Calculated properties

Pb3Mg5Cs2 (space group #139)
functional: r2SCAN meta-GGA
unit cell volume (Z = 2): 654.8 Å³

AlDy4S2 (space group #63)
functional: r2SCAN meta-GGA
unit cell volume (28 atoms): 677.0 Å³
volume per atom: 24.18 Å³

Ga3Co (space group #136)
functional: GGA-PBEsol
unit cell volume (16 atoms): 244.5 Å³

CoWO6B (space group #2)
functional: r2SCAN+U
unit cell volume (Z = 2): 197.3 Å³

PbCaAg2Cl6 (space group #146)
functional: r2SCAN meta-GGA
unit cell volume (hexagonal axes): 806.5 Å³
number of atoms in the cell: 30

Mn2Co3Ga (space group Cmmm)
functional: r2SCAN meta-GGA
unit cell volume: 138.1 Å³
number of formula units Z: 2

KInCl3 (space group R3)
functional: DFT-LDA
unit cell volume (hexagonal axes): 864.1 Å³
number of formula units Z: 6

3R-CuLaO2
functional: SCAN
unit cell volume (hexagonal axes): 215.3 Å³
number of atoms in the cell: 12
volume per atom: 17.94 Å³

Ti7N8 (space group #215)
functional: GGA-PBEsol
unit cell volume (Z = 4): 588.6 Å³
volume per atom: 9.810 Å³

CdZn3S4 (space group #215)
functional: r2SCAN meta-GGA
unit cell volume: 166.4 Å³
number of formula units Z: 1

Ga3Au2Y (space group #191)
functional: r2SCAN meta-GGA
unit cell volume: 112.4 Å³
number of formula units Z: 1

Pb6ZnMgS6Se2 (space group #44)
functional: HSE06 hybrid DFT
unit cell volume: 804.3 Å³
number of atoms in the cell: 32
volume per atom: 25.13 Å³

Ga2Ni2Cr (space group #51)
functional: r2SCAN meta-GGA
unit cell volume (Z = 2): 134.8 Å³

Pt2Mo-type Ni2Mo
functional: HSE12s
unit cell volume (Z = 2): 70.50 Å³

ordered Ga0.5Al0.5Sb (space group #160)
functional: PET-MAD-S 1.6+D3(BJ) (machine-learned potential)
unit cell volume (hexagonal axes): 345.2 Å³
number of atoms in the cell: 12

BiIrSb (space group #14)
functional: r2SCAN meta-GGA
unit cell volume: 284.9 Å³
number of formula units Z: 4

AuAgNa2Te2 (space group #40)
functional: r2SCAN meta-GGA
unit cell volume (Z = 8): 1276 Å³

C15 V2Zr (space group #227)
functional: SCAN
unit cell volume: 404.4 Å³
number of atoms in the cell: 24

BeLa7Ca16Sb8O48 (space group #1)
functional: r2SCANh
unit cell volume (Z = 1): 1099 Å³
volume per atom: 13.74 Å³

half-Heusler FeVSb
functional: PET-OMat-S+D3(BJ) (machine-learned potential)
unit cell volume (12 atoms): 187.2 Å³

Al5Ru3 (space group #38)
functional: r2SCAN+SOC
unit cell volume (16 atoms): 226.3 Å³
volume per atom: 14.14 Å³

YNbO4 (yttrium orthoniobate) (space group #13)
functional: MACE-MPA-0 (machine-learned potential)
unit cell volume: 152.8 Å³
number of atoms in the cell: 12

InLiPCl (space group #187)
functional: GGA-PBE
unit cell volume (4 atoms): 108.0 Å³

Co3Au (space group Pm-3m)
functional: GGA-PBEsol
unit cell volume (Z = 1): 48.32 Å³

Ta3K3Si2O13 (space group #189)
functional: HSE06 hybrid DFT
unit cell volume: 560.3 Å³
number of atoms in the cell: 42

ordered SnS1.5Se0.5 (space group #2)
functional: rVV10
unit cell volume (12 atoms): 299.8 Å³
volume per atom: 24.98 Å³

Pd2Rb3CsTe4 (space group #5)
functional: r2SCAN meta-GGA
unit cell volume: 730.4 Å³
number of atoms in the cell: 20

PdNiCo3Fe5 (space group #8)
functional: SevenNet-0 (machine-learned potential)
unit cell volume: 237.0 Å³
number of atoms in the cell: 20

AlWO4 (space group #44)
functional: GGA-PBEsol
unit cell volume: 485.7 Å³
number of formula units Z: 8

Mg2ScCu (space group I4/mmm)
functional: PET-OMat-S (machine-learned potential)
unit cell volume (Z = 4): 314.6 Å³

RuCuAl2 (space group R3m)
functional: optB86b-vdW
unit cell volume (hexagonal axes, 12 atoms): 167.4 Å³
volume per atom: 13.95 Å³

Al2YLaO6 (space group #155)
functional: MACE-MPA-0 (machine-learned potential)
unit cell volume (hexagonal axes): 324.5 Å³
number of atoms in the cell: 30